Calculated properties

## BiTa₇O₁₉ (P6̄c2)
r2SCAN results
Pugh's ratio B/G: 5.63
longitudinal sound velocity v_L: 5.31 km s⁻¹
transverse speed of sound: 2.01 km s⁻¹
average elastic wave velocity v_m: 2.28 km s⁻¹
θ_D: 293 K
minimum lattice thermal conductivity κ_min: 0.97 W m-1 K-1

## LaScZnGa (F-43m)
r2SCAN results
remark: metallic, and in good metals electrons carry most of the heat
Pugh's ratio B/G: 1.72
longitudinal sound velocity v_L: 4.46 km s⁻¹
transverse speed of sound: 2.55 km s⁻¹
average elastic wave velocity v_m: 2.83 km s⁻¹
θ_D: 298 K
minimum lattice thermal conductivity κ_min: 0.66 W m-1 K-1

## antifluorite K₂O
r2SCAN results
Pugh's ratio B/G: 2.19
longitudinal sound velocity v_L: 4.64 km s⁻¹
transverse speed of sound: 2.47 km s⁻¹
average elastic wave velocity v_m: 2.76 km s⁻¹
θ_D: 296 K
minimum lattice thermal conductivity κ_min: 0.69 W m-1 K-1

## Li₃Sr₂C₆O₆N₆F (P6₃/m)
r2SCAN results
Pugh's ratio B/G: 2.20
longitudinal sound velocity v_L: 6.00 km s⁻¹
transverse speed of sound: 3.19 km s⁻¹
average elastic wave velocity v_m: 3.57 km s⁻¹
θ_D: 488 K
minimum lattice thermal conductivity κ_min: 1.5 W m-1 K-1